Simulation summary

r2SCAN run on Ba₆Lu₂W₃O₁₈ (R-3m, no. 166) finished: gap slope with pressure = -8.9 meV/GPa, calculated gap slope with log volume = 1.09 eV, calculated least direct gap slope with log volume = 1.15 eV, hydrostatic bulk modulus = 122 GPa
r2SCAN+rVV10 run on Cs₂H₄TeO₆ (C2/c, no. 15) finished: gap slope with pressure = 102 meV/GPa, calculated gap slope with log volume = -3.12 eV, calculated least direct gap slope with log volume = -3.12 eV, hydrostatic bulk modulus = 30.4 GPa
r2SCAN+rVV10 run on Cs2PtBr4 (P4/mmm) finished: gap slope with pressure = -69.1 meV/GPa, calculated gap slope with log volume = 0.81 eV, calculated least direct gap slope with log volume = 0.81 eV, hydrostatic bulk modulus = 11.8 GPa
r2SCAN run on Cu6SnWSe8 (F-43m) finished: gap slope with pressure = 24.5 meV/GPa, calculated gap slope with log volume = -1.30 eV, hydrostatic bulk modulus = 53.0 GPa
r2SCAN run on SrSnO₃ (strontium tin oxide) (Imma, no. 74) finished: gap slope with pressure = 68.8 meV/GPa, calculated gap slope with log volume = -11.2 eV, calculated least direct gap slope with log volume = -11.2 eV, hydrostatic bulk modulus = 162 GPa
r2SCAN+U run on Ca₂Fe₂O₅ (dicalcium ferrite) (Ima2, no. 46) finished: gap slope with pressure = -21.5 meV/GPa, calculated gap slope with log volume = 2.94 eV, calculated least direct gap slope with log volume = 2.54 eV, log moment slope with log volume = 0.09, hydrostatic bulk modulus = 137 GPa
r2SCAN run on double perovskite Gd₂ZnTiO₆ finished: gap slope with pressure = -4.1 meV/GPa, calculated gap slope with log volume = 0.75 eV, calculated least direct gap slope with log volume = 0.75 eV, log moment slope with log volume = 0.02, hydrostatic bulk modulus = 183 GPa
r2SCAN+rVV10 run on Ba₂TeSe₄ (P2₁/m, no. 11) finished: gap slope with pressure = -9.8 meV/GPa, calculated gap slope with log volume = 0.32 eV, calculated least direct gap slope with log volume = 0.32 eV, hydrostatic bulk modulus = 32.3 GPa